Simulation summary

hexagonal BaCaNi4Si2 (P-6m2) was studied in r2SCAN, where its position of the reflectivity dip equals 560 nm and its minimum reflectance of the dip equals 42 %.
Within HSE06, rhombohedral MgSnO3 (R32) is found to have a V/N of 11.2 Å³/atom.
Within r2SCAN+rVV10, monoclinic C4H12O3P2 (C2/c) is found to have a bulk modulus K of 12 GPa.
A Se-on-Sb substitution (Se_Sb) in tetragonal Ti2FePtSb2 (I-42d) (growth conditions most conducive to defect formation) was studied in r2SCAN with HSE06 band edges (remark: further charges may be stable), where its formation energy E_f of the defect with charge +1 for a Fermi level at the top of the valence band equals 0.89 eV and its formation energy E_f of the defect with charge 0 for a Fermi level at the top of the valence band equals 2.40 eV.
Within r2SCAN+rVV10 with HSE06 band edges, an Al-on-Zn substitution (Al_Zn) in cubic Cd7ZnTe8 (F-43m) (growth conditions most conducive to defect formation) (remark: further charges may be stable) is found to have a ΔHf (EF = E_VBM + Eg/2) of -0.10 eV.
Within r2SCAN, tetragonal BaZnGa3 (I4mm) (element: Zn) is found to have a mean Zn–host binding energy of 1.09 eV, an average open-circuit voltage (OCV) for full zinc removal of 0.54 V, a ΔV/V0 on Zn insertion (V0 = volume of the Zn-free host) of 5.1 % and an energy of the fully Zn-extracted structure relative to competing phases of 247 meV/atom.
Within r2SCAN, cubic Ca3Cu4Zn4 (I-43m) is found to have an imaginary part of the interband dielectric function at 0.5 eV of 148, an imaginary part of the interband dielectric function at 0.75 eV of 89, an imaginary part of the interband dielectric function at 1 eV of 49, an imaginary part of the interband dielectric function at 1.25 eV of 27, an imaginary part of the interband dielectric function at 1.5 eV of 15 and an imaginary part of the interband dielectric function at 2 eV of 7.7.
orthorhombic Hf2ZrAs (Cmcm) was studied in r2SCAN, where its absolute value of eQV_zz/h at the zirconium nucleus equals 31.5 MHz, its highest NQR transition frequency for Zr equals 8.68 MHz, its principal component of the electric field gradient at the arsenic site equals -4.40 ×10²¹ V/m², its arsenic electric field gradient (EFG) asymmetry parameter equals 0.67, its absolute value of eQV_zz/h at the arsenic nucleus equals 33.1 MHz and its highest NQR transition frequency for As equals 17.7 MHz.